Q: What does HSE give for Ge3Sn6C [R3m, no. 160]?
A: The volume is 27.4 Å³/atom.

Q: What does HSE06 with spin–orbit coupling give for RbBiS2 [R-3m, no. 166]?
A: The undoped conductivity over relaxation time (a, 900 K) is 0.0031 ×10¹⁸ per Ω m s and the undoped conductivity over relaxation time (c, 900 K) is 0.00024 ×10¹⁸ per Ω m s.

Q: What does r²SCAN give for MgNi2In2 [Pmmn, no. 59]?
A: The absorption of a small sphere in water (400 to 700 nm) is 21 μm²/μm³ and the absorption of a small sphere in water (700 to 1350 nm) is 5.5 μm²/μm³.

Q: What does HSE give for RbK2OI [P4/mmm, no. 123]?
A: The calculated band gap is 2.02 eV.